Calculated properties

crystal  symmetry  method  result
Ca<sub>2</sub>Cu<sub>3</sub>Si<sub>5</sub>  #72  DFT (r2SCAN)  unscreened intraband plasma energy 3.98 eV; minimum unscreened plasma energy over polarizations 1.70 eV; first (lowest) plasmon energy 15.78 eV; solar absorptance at zero transmittance 45 %; VLT (10 nm film) 22 %; hyperbolic window width 0.00 eV
Y3Ru2Pd  P4/mmm  DFT (r2SCAN)  unscreened intraband plasma energy 4.62 eV; minimum unscreened plasma energy over polarizations 4.28 eV; first (lowest) plasmon energy 11.41 eV; plasmonic quality factor −ε<sub>1</sub>/ε<sub>2</sub> at 633 nm 0.27; solar absorptance at zero transmittance 41 %; VLT (10 nm film) 36 %
Ti3BiN  Cmcm  DFT (r2SCAN)  unscreened intraband plasma energy 3.13 eV; minimum unscreened plasma energy over polarizations 2.28 eV; first (lowest) plasmon energy 16.46 eV; solar absorptance at zero transmittance 44 %; VLT (10 nm film) 27 %; hyperbolic window width 0.00 eV
Ti<sub>4</sub>WRh<sub>3</sub>  #123  DFT (r2SCAN)  unscreened intraband plasma energy 4.18 eV; minimum unscreened plasma energy over polarizations 2.66 eV; first (lowest) plasmon energy 12.03 eV; plasmonic quality factor −ε<sub>1</sub>/ε<sub>2</sub> at 633 nm 0.04; solar absorptance at zero transmittance 40 %; VLT (10 nm film) 21 %
V-phase Ti<sub>4</sub>Ni<sub>4</sub>Si<sub>7</sub>  -  DFT (r2SCAN)  unscreened intraband plasma energy 2.19 eV; minimum unscreened plasma energy over polarizations 1.91 eV; solar absorptance at zero transmittance 46 %; VLT (10 nm film) 25 %; interband ε<sub>2</sub> averaged over 800–2500 nm 36
Ti<sub>3</sub>Zn  #59  DFT (r2SCAN)  unscreened intraband plasma energy 2.05 eV; minimum unscreened plasma energy over polarizations 1.72 eV; first (lowest) plasmon energy 15.49 eV; plasmonic quality factor −ε<sub>1</sub>/ε<sub>2</sub> at 633 nm 0.03; solar absorptance at zero transmittance 41 %; VLT (10 nm film) 19 %
Nb<sub>2</sub>Ga<sub>5</sub>  #127  DFT (r2SCAN)  unscreened intraband plasma energy 3.14 eV; minimum unscreened plasma energy over polarizations 2.98 eV; first (lowest) plasmon energy 16.61 eV; solar absorptance at zero transmittance 44 %; VLT (10 nm film) 21 %; hyperbolic window width 0.00 eV
InTa<sub>2</sub>S<sub>4</sub>  #44  DFT (r2SCAN)  unscreened intraband plasma energy 2.38 eV; minimum unscreened plasma energy over polarizations 0.34 eV; first (lowest) plasmon energy 20.31 eV; solar absorptance at zero transmittance 68 %; VLT (10 nm film) 52 %; hyperbolic window width 0.48 eV
LuAlSi  #63  DFT (r2SCAN)  unscreened intraband plasma energy 4.51 eV; minimum unscreened plasma energy over polarizations 3.39 eV; first (lowest) plasmon energy 16.36 eV; solar absorptance at zero transmittance 44 %; VLT (10 nm film) 20 %; hyperbolic window width 0.00 eV
MgSi<sub>2</sub>  #166  DFT (r2SCAN)  unscreened intraband plasma energy 4.75 eV; minimum unscreened plasma energy over polarizations 3.94 eV; first (lowest) plasmon energy 15.83 eV; threshold photon energy ħω_ib for interband absorption 0.79 eV; solar absorptance at zero transmittance 55 %; VLT (10 nm film) 35 %
Ca<sub>3</sub>PtGa<sub>3</sub>Sn<sub>2</sub>  #189  DFT (r2SCAN)  unscreened intraband plasma energy 3.46 eV; minimum unscreened plasma energy over polarizations 3.12 eV; first (lowest) plasmon energy 13.32 eV; plasmonic quality factor −ε<sub>1</sub>/ε<sub>2</sub> at 633 nm 0.02; solar absorptance at zero transmittance 43 %; VLT (10 nm film) 19 %
Y<sub>2</sub>PdAg  #123  DFT (r2SCAN)  unscreened intraband plasma energy 5.77 eV; minimum unscreened plasma energy over polarizations 5.68 eV; first (lowest) plasmon energy 11.33 eV; plasmonic quality factor −ε<sub>1</sub>/ε<sub>2</sub> at 633 nm 0.41; solar absorptance at zero transmittance 39 %; VLT (10 nm film) 51 %
Ca3Pt3Cu  Cmcm  DFT (r2SCAN)  unscreened intraband plasma energy 3.67 eV; minimum unscreened plasma energy over polarizations 3.33 eV; first (lowest) plasmon energy 9.06 eV; plasmonic quality factor −ε<sub>1</sub>/ε<sub>2</sub> at 633 nm 0.16; solar absorptance at zero transmittance 47 %; VLT (10 nm film) 39 %
Nb<sub>3</sub>Ga<sub>2</sub>N  #213  DFT (r2SCAN)  unscreened intraband plasma energy 1.80 eV; first (lowest) plasmon energy 19.45 eV; solar absorptance at zero transmittance 43 %; VLT (10 nm film) 21 %; interband ε<sub>2</sub> averaged over 800–2500 nm 49
CrNi<sub>2</sub>Pt  #119  DFT (r2SCAN)  unscreened intraband plasma energy 3.93 eV; minimum unscreened plasma energy over polarizations 3.30 eV; plasmonic quality factor −ε<sub>1</sub>/ε<sub>2</sub> at 633 nm 0.11; solar absorptance at zero transmittance 32 %; VLT (10 nm film) 14 %; hyperbolic window width 0.00 eV
ScZn<sub>2</sub>  #189  DFT (r2SCAN)  unscreened intraband plasma energy 3.90 eV; minimum unscreened plasma energy over polarizations 2.67 eV; first (lowest) plasmon energy 13.33 eV; plasmonic quality factor −ε<sub>1</sub>/ε<sub>2</sub> at 633 nm 0.12; solar absorptance at zero transmittance 41 %; VLT (10 nm film) 23 %